Calculated properties

crystal, space group, system, method, result
Zr5GaSn3, P6_3/mcm, "neutral V_Ga center, gallium-rich environment", r²SCAN, unrelaxed formation energy 1.76 eV; change of net moment 0.0 μB
InS(010) [Pnnm]/CsCl(110) [Pm-3m], -, -, r²SCAN+rVV10 with HSE06 band edges, valence offset (film less substrate) 1.85 eV; conduction offset (film less substrate) -2.85 eV
Sc6CoZn5, Immm, -, SG4, calculated band gap 0.00 eV
ScZr5C6, C2/m, -, r²SCAN, states at the Fermi level 0.24 per eV per atom